Calculated properties

Ni2CoMn3(PO4)6 (space group P1) by HSE06 => calculated electronic band gap 2.08 eV
GeHfSi2W2 (space group Amm2, no. 38) by HSE06 => calculated electronic band gap 0.00 eV
SnSi4 (space group Imma) by HSE12 => calculated electronic band gap 0.00 eV
Cd5Mg2Se7 (space group R3m) by AM05 => calculated electronic band gap 1.00 eV
Cr6O24P7 (space group P2_1/m, no. 11) by r²SCAN+U => calculated electronic band gap 0.20 eV
arsenic (As) (space group C2/m, no. 12) by HSE06+D3(BJ) => calculated electronic band gap 0.00 eV; vs experimental value: As (amorphous): band gap 1.18 eV (300 K)
Sn4YZr6 (space group R-3m, no. 166) by r2SCAN => calculated electronic band gap 0.00 eV
In4Ni2Sc3 (space group P-6, no. 174) by r2SCAN => calculated electronic band gap 0.00 eV
BrPbSbSr (space group R3m, no. 160) by HSE06 => calculated electronic band gap 1.53 eV
K3NaAu2As2 (space group Pm), at 8 GPa by B3LYP => calculated electronic band gap 1.56 eV
CrO6Y2 (space group I-42m, no. 121) by r2SCAN => calculated electronic band gap 2.62 eV
GeMg2O6Si (space group C2/m, no. 12) by rSCAN => calculated electronic band gap 4.59 eV